monoclinic CaCuGe₂O₆ (C2/c) by r2SCAN+U (remark: not an altermagnet) => maximum spin polarization of the current over all directions 0.00 %, max. AM spin splitting 0.00 eV, mean altermagnetic band splitting 0.000 eV
FeGaGe (Fddd) by r²SCAN (remark: not an altermagnet) => maximum spin polarization of the current over all directions 0.00 %, max. AM spin splitting 0.00 eV, mean altermagnetic band splitting 0.000 eV
monoclinic CeCuSe₂ (P2₁/c) by r²SCAN (remark: not an altermagnet, but too close in energy to one to be ranked) => maximum spin polarization of the current over all directions 0.00 %, max. AM spin splitting 0.00 eV, mean altermagnetic band splitting 0.000 eV